Q: What does DFT (r2SCAN) give for LaPd2Au [P4/mmm]?
A: The formation energy per atom is -0.74 eV atom⁻¹.